Calculated properties

## PrPt$_{5}$ (space group No. 191)
r2SCAN meta-GGA results
electrons per atom (filled shells, Pr 5d): 2.0
band centre from the Fermi level (filled shells, Pr 5d): -3.32 eV
electrons per atom (filled shells, Pt 5d): 8.9
band centre from the Fermi level (filled shells, Pt 5d): -3.38 eV